With DFT-r2SCAN, we obtain for ScK$_2$RbF$_6$ (space group Fm$\bar{3}$m) a centre of the filled Rb p states of -6.15 eV and a height of the F p band's lower edge above the Rb p band's upper edge of 3.23 eV.